DFT results

- AgLa2OP2 (C2/m, monoclinic): r2SCAN vibrational entropy (50 K) 22.2 J/(mol K), vibrational entropy (100 K) 67.2 J/(mol K), vibrational entropy (200 K) 141.6 J/(mol K), vibrational entropy (298 K) 194.4 J/(mol K), vibrational entropy (600 K) 294.0 J/(mol K), vibrational entropy (1000 K) 369.0 J/(mol K)
- C3Ta2Ti (Immm, orthorhombic): r2SCAN energy above hull 0.0 meV/atom, cohesive energy 8.09 eV/atom, states at Fermi level 0.29 per eV per atom, unenhanced Sommerfeld coefficient 4.08 mJ/(mol K²), density 11.42 g/cm³, formation energy with spin-orbit coupling -0.844 eV/atom
- zinc-blende GaBi (F-43m): PET-OMAD-S (machine-learned potential) mean linear thermal expansion coefficient at 300 K 8.275 10⁻⁶/K, mean Grüneisen parameter at 300 K 0.765, heat capacity at constant pressure at 300 K 48.72 J/(mol K), entropy at 298.15 K 96.86 J/(mol K)
- Ba5Sb3 (P63/mcm, hexagonal): r2SCAN+rVV10 vibrational entropy (50 K) 100.0 J/(mol K), vibrational entropy (100 K) 210.4 J/(mol K), vibrational entropy (200 K) 340.8 J/(mol K), vibrational entropy (298 K) 419.2 J/(mol K), vibrational entropy (600 K) 557.6 J/(mol K), vibrational entropy (1000 K) 659.2 J/(mol K)